Simulation summary

xenotime TbPO4, magnesium substituting for terbium, under the most favorable growth conditions for the defect | r2SCAN with HSE06 band edges (remark: further charges may be stable) | formation energy at the VBM for charge state 0 2.24 eV | formation energy at the VBM for charge state -1 3.60 eV
orthorhombic ordered Sb2Se1.5S1.5 [Pmc21], nickel substituting for antimony, 2b position, fractional coordinates 0.5, 0.42, 0.94, optimal growth conditions for forming the defect | r2SCAN+rVV10 with HSE06 band edges | formation energy at the VBM for charge state +1 0.86 eV | formation energy at the VBM for charge state 0 1.50 eV | formation energy at the VBM for charge state -1 1.78 eV | formation energy at the VBM for charge state -2 2.72 eV | formation energy at the VBM for charge state -3 3.97 eV
monoclinic ordered AgAlTe0.5S1.5 [C2], silver-site vacancy, under the most favorable growth conditions for the defect | r2SCAN with HSE06 band edges (remark: further charges may be stable) | formation energy at the VBM for charge state 0 0.94 eV | formation energy at the VBM for charge state -1 1.49 eV
CuAu-ordered GaSb0.5As0.5, oxygen substituting for antimony, under the most favorable growth conditions for the defect | r2SCAN+rVV10 with HSE06 band edges (remark: further charges may be stable) | formation energy at the VBM for charge state +1 2.22 eV | formation energy at the VBM for charge state -1 2.32 eV | formation energy at the VBM for charge state -2 3.79 eV
bixbyite In2O3, indium interstitial, under the most favorable growth conditions for the defect | r2SCAN with HSE06 band edges (remark: further charges may be stable) | formation energy at the VBM for charge state +3 -3.98 eV
orthorhombic Al2Ga2As2O9 [Pbam], silicon substituting for gallium, under the most favorable growth conditions for the defect | r2SCAN with HSE06 band edges | formation energy at the VBM for charge state +1 -1.89 eV | formation energy at the VBM for charge state 0 1.44 eV | formation energy at the VBM for charge state -1 5.79 eV
rhombohedral SnCdF6 [R-3], fluorine-site vacancy, under the most favorable growth conditions for the defect | r2SCAN with HSE06 band edges | formation energy at the VBM for charge state +1 -3.23 eV | formation energy at the VBM for charge state 0 1.71 eV | formation energy at the VBM for charge state -1 6.41 eV
BaLaAuTeSe2 [Cmcm], N on Te's site, in the growth that favours it most | r2SCAN+rVV10 with HSE06 band edges | formation energy at the VBM for charge state 0 3.82 eV | formation energy at the VBM for charge state -1 3.85 eV
stibioclaudetite (SbAsO3), selenium substituting for arsenic, under the most favorable growth conditions for the defect | r2SCAN+rVV10 with HSE06 band edges | formation energy at the VBM for charge state +1 0.04 eV | formation energy at the VBM for charge state 0 3.06 eV | formation energy at the VBM for charge state -1 5.21 eV | formation energy at the VBM for charge state -2 8.76 eV | formation energy at the VBM for charge state -3 11.97 eV
stannite Cu2HgSiTe4 [I-42m], Cu on Hg's site, in the growth that favours it most | r2SCAN+rVV10 with HSE06 band edges | formation energy at the VBM for charge state 0 0.51 eV | formation energy at the VBM for charge state -1 0.53 eV
tetragonal UNa2F8 [I4/mmm], sodium-site vacancy, under the most favorable growth conditions for the defect | r2SCAN with HSE06 band edges | formation energy at the VBM for charge state 0 2.49 eV | formation energy at the VBM for charge state -1 3.91 eV
tetragonal InCd2AgS4 [I-42m], thulium substituting for cadmium, under the most favorable growth conditions for the defect | r2SCAN+rVV10 with HSE06 band edges | formation energy at the VBM for charge state +1 0.15 eV | formation energy at the VBM for charge state 0 1.89 eV